First-principles data

formula	space group	method	formation energy [eV/atom]
Ta3MoAs4	C2	HSE06	-0.6